Simulation summary

We ran PBEsol with the coupling to phonons on orthorhombic Ca3Li4Si4 [Immm, no. 71] and found that its Sommerfeld coefficient γ is 33.97 mJ/(mol K²).